monoclinic Pt7Mg3 [C2/m, No. 12] by DFT-r2SCAN => nearest-neighbour Mg–Pt distance 2.71 Å
tetragonal Ga5CuSc [P4/mmm, No. 123] by DFT-r2SCAN => nearest-neighbour Cu–Ga distance 2.50 Å, shortest Ga–Ga bond length 2.68 Å, nearest-neighbour Sc–Ga distance 2.86 Å
monoclinic Sn3PuNa2Se6 [C2/m, No. 12] by r2SCAN+rVV10 => nearest-neighbour Pu–Se distance 2.83 Å, nearest-neighbour Sn–Se distance 2.89 Å, nearest-neighbour Na–Se distance 2.97 Å
monoclinic Sn2Co2Ba [C2/c, No. 15] by DFT-r2SCAN => nearest-neighbour Co–Sn distance 2.54 Å, nearest-neighbour Ba–Co distance 3.48 Å